{"compound": "CuInHfS3", "space_group": "Cmcm, no. 63", "method": "r²SCAN+rVV10", "net magnetic moment [μB/formula unit]": 0.00}
{"compound": "Ba2VWO6", "space_group": "Fm-3m, no. 225", "method": "r²SCAN+U", "net magnetic moment [μB/formula unit]": 0.00}
{"compound": "BaGd7Sc8O15F", "space_group": "Cm, no. 8", "method": "DFT-r2SCAN", "remark": "the magnetic order is undecided", "net magnetic moment [μB/formula unit]": 7.00}
{"compound": "Dy3Sc2Ga3O12", "space_group": "I41/acd", "method": "DFT-r2SCAN", "remark": "4f moments left out", "net magnetic moment [μB/formula unit]": 0.00}
{"compound": "TiTaF7", "space_group": "Cm, no. 8", "method": "r²SCAN+U+rVV10", "net magnetic moment [μB/formula unit]": 0.00}
{"compound": "Y2HgO4", "space_group": "P-3m1", "method": "DFT-r2SCAN", "net magnetic moment [μB/formula unit]": 0.00}
{"compound": "Zn2GeS4", "space_group": "I-4, no. 82", "method": "DFT-r2SCAN", "net magnetic moment [μB/formula unit]": 0.00}
{"compound": "Mg2InO2(BO3)", "space_group": "Pm", "method": "DFT-r2SCAN", "net magnetic moment [μB/formula unit]": 0.00}
{"compound": "AgCrI4", "space_group": "C2/m, no. 12", "method": "r²SCAN+U+rVV10", "net magnetic moment [μB/formula unit]": 3.0}
{"compound": "Mg3CdTe4", "space_group": "P-4m2, no. 115", "method": "r²SCAN+rVV10", "net magnetic moment [μB/formula unit]": 0.00}
{"compound": "NbNS", "space_group": "P3m1, no. 156", "method": "r²SCAN+rVV10", "net magnetic moment [μB/formula unit]": 0.00}
{"compound": "Pa2Ru3Os2B4", "space_group": "Fmmm, no. 69", "method": "DFT-r2SCAN", "remark": "the magnetic order is undecided", "net magnetic moment [μB/formula unit]": 0.00}
{"compound": "Heusler Co2MnGa", "space_group": "Fm-3m, no. 225", "method": "DFT-PBE", "net magnetic moment [μB/formula unit]": 4.11}
{"compound": "CaAlF5", "space_group": "Cmcm, no. 63", "method": "DFT-r2SCAN", "net magnetic moment [μB/formula unit]": 0.00}
{"compound": "Sc2RuZn", "space_group": "Fm-3m, no. 225", "method": "DFT-r2SCAN", "net magnetic moment [μB/formula unit]": 0.00}
{"compound": "TaCo2", "space_group": "Fd-3m", "method": "DFT-PBEsol", "net magnetic moment [μB/formula unit]": 0.53}